Calculations on PbGeSi6 in No. 8 with r2SCAN yield a mean Pb-site bond distance (CN = 4) of 2.596 Å.